Simulation summary

Crystal	Space group	Functional	Energy above the ground-state hull [meV/atom]	Atomisation energy per atom [eV per atom]	Theoretical density [g/cm³]
niobium oxide trifluoride (NbOF₃)	P4̄2₁m	r²SCAN+rVV10	61	5.68	4.16
Ba1 Br5 Cu1	C2/c	r²SCAN+rVV10	68	3.17	4.98